First-principles data

Formula, Space group, Method, Remark, Mixing enthalpy with respect to C2/m ZrVO4F and C2/m ZrNbO4F [meV/atom]
F2NbO8VZr2, "Cm, monoclinic", GGA-PBEsol, doubtful: the cell and its end members may not have kept one structure, 15.38